Calculated properties

We ran r2SCAN on Mn$_2$NiMgAl$_4$ (space group Pmmm) (remark: another spin order may be lower) and found that its net moment per formula unit is 5.8 μB.
When CoAg3 (space group Pm-3m) is calculated with r2SCAN (remark: not the ground state), the net moment per formula unit is 1.82 μB.
When Ta$_2$MnAl$_3$ (space group P6$_3$/mmc) is calculated with r2SCAN+rVV10, the net moment per formula unit is 0.00 μB.
When CoPd$_2$Au$_2$ (space group I4/mmm) is calculated with r2SCAN (remark: the magnetic order is undecided), the net moment per formula unit is 0.00 μB.
We ran rMS-RPBEl on L10 CoPt (space group P4/mmm) and found that its net moment per formula unit is 2.33 μB.
When 3R-InSe is calculated with optB86b-vdW, the net moment per formula unit is 0.00 μB.
When CaCuP$_2$O$_7$ (space group P2$_1$/c) is calculated with revPBE+D3 (remark: in its own antiferromagnetic order), the net moment per formula unit is 0.00 μB.
When Tl$_2$U$_2$O$_7$ (space group Imma) is calculated with r2SCAN, the net moment per formula unit is 0.00 μB.
When BaAsSe$_3$ (space group P2$_1$/c) is calculated with r2SCAN+rVV10, the net moment per formula unit is 0.00 μB.
We ran r2SCAN on YNiTl (space group Pnma) and found that its net moment per formula unit is 0.00 μB.
When MnPtSb$_6$ (space group C2/m) is calculated with r2SCAN+rVV10, the net moment per formula unit is 0.00 μB.
We ran HSE03 on ZnCdCuO$_3$ (space group P4mm) (remark: doubtful: a missing or small moment may come from starting with too little spin, or none) and found that its net moment per formula unit is 0.00 μB.
When NaCuFeF$_6$ (space group P321) is calculated with r2SCAN (remark: another spin order may be lower), the net moment per formula unit is 4.00 μB.
We ran PBE on KSbSe$_2$ (space group C2/c) and found that its net moment per formula unit is 0.00 μB.
We ran r2SCAN on Pb$_3$Sb$_4$O$_{13}$ (space group R3m) and found that its net moment per formula unit is 0.00 μB.
We ran r2SCAN on NaCaCu$_2$P$_2$ (space group P$\bar{3}$m1) and found that its net moment per formula unit is 0.00 μB.
We ran PBEsol on PbSc$_2$RuO$_6$ (space group R3) (remark: another spin order may be lower) and found that its net moment per formula unit is 2.0 μB.
When ThCSb (space group P4/nmm) is calculated with r2SCAN+rVV10, the net moment per formula unit is 0.00 μB.
When HgGaIO$_6$ (space group P312) is calculated with r2SCAN+rVV10, the net moment per formula unit is 0.00 μB.
When Mo$_7$Tc (space group P4/mmm) is calculated with r2SCAN, the net moment per formula unit is 0.00 μB.
When LiVTe$_2$ (space group R$\bar{3}$m) is calculated with r2SCAN (remark: another spin order may be lower), the net moment per formula unit is 2.06 μB.
We ran r2SCAN on SrRh$_2$Ga$_2$ (space group Fddd) and found that its net moment per formula unit is 0.00 μB.
When RbZn7Pd7TaF48 (space group R3) is calculated with r2SCAN0, the net moment per formula unit is 0.00 μB.
We ran r2SCAN on Hg$_3$Tl (space group Cmcm) and found that its net moment per formula unit is 0.00 μB.